Simulation summary

Formula & Space group & Case & Functional & Remark & Result \\
\hline
Fe2IrGe & F-43m & - & r2SCAN with spin–orbit coupling & - & total spin magnetisation (μ₀M_spin) 1.27 T \\
MgHBO2 & C2 & - & r2SCAN+rVV10 & - & net magnetic moment μ 0.00 μB/atom \\
LaZn2Al & Amm2 & - & r2SCAN & - & cell volume per atom 20.6 Å³ per atom \\
La2MgFeO6 & C2/m & - & r2SCAN+U shifted to the HSE06 gap & - & computed E_onset − Eg 0.02 eV; photon energy hν at the 10 per micron onset of direct absorption 3.01 eV; direct-transition absorption coefficient α(589 nm) 0.00 per μm; photovoltaic efficiency limit of a 0.5 μm film from direct optical transitions 11.6 % \\
marcasite-type iron diphosphide (101) & - & P-terminated, with Fe beneath, from the bulk band edges & HSE06 & - & surface electron affinity χ 3.93 eV \\
PdSn4 & P4/nbm & - & r2SCAN & - & small-sphere absorption in water over the 400–700 nm range 11 μm²/μm³; small-sphere absorption in water over the 700–1350 nm range 2.2 μm²/μm³ \\
Co2Ni & Cmcm & - & r2SCAN & - & C44 112 GPa; C55 94.2 GPa; C66 80.6 GPa \\
HfZr2AlN & Cmcm & - & PBEsol & - & cell volume per atom 16.9 Å³ per atom \\
pyroxmangite (MnSiO3) & P-1 & - & r2SCAN+U & - & hole effective mass at 6° from the a axis 3.2 mₑ; hole mass 7° off the (010) normal 32 mₑ \\
LaAu4Ga3 & P4/mmm & - & HSE06 & - & near-Fermi-level density of states (DOS, window half-width ≈ 0.2 eV) 0.414 states/eV per atom \\
KNa2P3O9 & P-1 & F on O's site, site 2i at 0.39 0.11 0.23, in the growth that favours it most & r2SCAN with HSE06 band edges & - & formation energy E_f of the defect with charge +1 for a Fermi level at the top of the valence band -2.63 eV; formation energy E_f of the defect with charge 0 for a Fermi level at the top of the valence band 2.27 eV; formation energy E_f of the defect with charge -1 for a Fermi level at the top of the valence band 6.41 eV \\
Ru2HfSi & Fm-3m & Sb_{Si} & DD-RSH-CAM & further charges may be stable & (+1/0) CTL above the VBM 0.64 eV; (+1/0) CTL below the CBM 0.00 eV \\